Simulation summary

According to DFT-r2SCAN, Co2Si (space group Fm-3m) has a cell volume (12 atoms) of 142.6 Å³.
According to PBE+D3(BJ), monoclinic ZrTiSe<sub>4</sub> (space group P2/m, #10) has a unit cell volume of 134.1 Å³, a number of formula units Z of 1 and a volume per atom of 22.35 Å³.
At the DFT-r2SCAN level, tetragonal La<sub>2</sub>RhTl<sub>8</sub> (space group P4/mmm, #123) shows a volume of the unit cell (11 atoms) of 296.8 Å³.
According to AM05, B2 CaO has a volume of the unit cell (2 atoms) of 24.40 Å³.
According to SevenNet-0 (machine-learned potential), tetragonal SrAl<sub>2</sub>SnO<sub>6</sub> (space group I-42m, #121) has a volume of the conventional unit cell of 213.7 Å³ and a number of formula units Z of 2.
At the DFT-r2SCAN level, rhombohedral SrZnGe<sub>2</sub>O<sub>6</sub> (space group R-3, #148) shows a cell volume V (hexagonal axes, 30 atoms) of 397.2 Å³.
At the DFT-r2SCAN level, cubic AlF<sub>3</sub> shows a volume of the unit cell of 46.38 Å³, a number of formula units Z of 1 and a volume per atom of 11.59 Å³.
At the PBE+D3(BJ) level, simple cubic Sb shows a unit cell volume of 28.65 Å³, a number of atoms in the cell of 1 and a volume per atom of 28.65 Å³.
According to r2SCAN+rVV10, triclinic RbCa(OH)<sub>3</sub> (space group P1, #1) has a unit-cell volume (Z = 1) of 99.76 Å³.
According to OFR2, tetragonal BaPdSnSi<sub>2</sub> (space group I4mm, #107) has a cell volume V of 220.3 Å³ and a number of formula units Z of 2.
At the r2SCAN+rVV10 level, Cs2AgGaF6 (cesium silver gallium fluoride) (space group Fm-3m) shows a cell volume of 664.4 Å³ and a number of atoms in the cell of 40.
According to DFT (LDA), TaSeS (space group R3m) has a unit cell volume (hexagonal axes, 9 atoms) of 174.4 Å³.